DFT results

- I4_1/amd Sn (101)/P4/mmm TiAlN2 (001) [rock salt (100)] stack: r²SCAN+rVV10 interfacial work of separation 1.45 J m-2, shortest interfacial contact distance 2.88 Å, work function of Sn minus that of TiAlN2 2.70 eV
- P6_3/mmc BN (0001)/F-43m BeS (111)B stack: r²SCAN+rVV10 interfacial work of separation 0.451 J m-2, shortest interfacial contact distance 1.93 Å, interface dipole (ID) -1.90 eV
- Pm-3n Cr3Si (110)/Im-3m W (110) stack: r²SCAN+rVV10 interfacial work of separation 6.54 J m-2, shortest interfacial contact distance 2.41 Å, work function of Cr3Si minus that of W -0.764 eV
- Fm-3m VN (100)/P6_3/mmc Pt2B (10-10) stack: r²SCAN+rVV10 interfacial work of separation 2.25 J m-2, shortest interfacial contact distance 1.49 Å, work function of VN minus that of Pt2B -1.85 eV
- Pnma Na2S5 (011)/Pna2_1 ZnGeN2 (010) stack: r²SCAN+rVV10 interfacial work of separation 0.57 J m-2, shortest interfacial contact distance 1.72 Å, interface dipole (ID) -1.15 eV
- I222 Ag2BaSnS4(010) on Fd-3m Ge(111): r²SCAN+rVV10 interfacial work of separation 1.18 J m-2, shortest interfacial contact distance 2.33 Å, interface dipole (ID) 0.0855 eV
- F-43m InSb(100) on P4/nmm BaHI(001): r²SCAN+rVV10 interfacial work of separation 0.434 J m-2, shortest interfacial contact distance 3.29 Å, interface dipole (ID) 0.325 eV
- P-4m2 InGaP2 (112) [zincblende (110)]/F-43m AlAs (110) stack: r²SCAN+rVV10 interfacial work of separation 1.94 J m-2, shortest interfacial contact distance 2.36 Å, interfacial dipole step Δ_dip 0.03 eV
- P63/mmc PtSb(10-10) on P63/mmc MoSe2(0001): r²SCAN+rVV10 (remark: this method failed a lab check: work of separation) interfacial work of separation 0.35 J m-2
- Cmce Ga (111)/C2/m Ni3Sn4 (20-1) stack: r²SCAN+rVV10 interfacial work of separation 2.08 J m-2, shortest interfacial contact distance 2.35 Å, work function of Ga minus that of Ni3Sn4 -0.243 eV
- Fm-3m BaO (100)/I-42d ZnSnP2 (110) stack, lattice match 2: r²SCAN+rVV10 interfacial work of separation 0.727 J m-2, shortest interfacial contact distance 2.00 Å, interface dipole (ID) -2.18 eV
- Hf (0001) on anti-CdI2-structured Nb2C (01−11): r²SCAN+rVV10 (remark: this method failed its lab check) interfacial work of separation 4.05 J m-2, work of adhesion (limited to the metal's work of cohesion) 4.05 J m-2, Young's contact angle 29 degrees